- P42/nmc ZrO2(001) on F-43m BeS(110): r2SCAN+rVV10 work of separation 0.66 J/m², shortest distance across 1.60 Å, interface dipole -0.45 eV
- hexagonal SrTa4O11(10-12)/orthorhombic LaYO3(001): r2SCAN+rVV10 work of separation 2.13 J/m², shortest distance across 1.85 Å, interface dipole 1.35 eV
- hexagonal WSe2(0001)/hexagonal MoSe2(0001): r2SCAN+rVV10 work of separation 0.391 J/m², shortest distance across 3.75 Å, interface dipole -0.0953 eV
- orthorhombic Ag2GeS3(100)/cubic MgTe2(110): r2SCAN+rVV10 work of separation 0.34 J/m², shortest distance across 2.69 Å, interface dipole 0.07 eV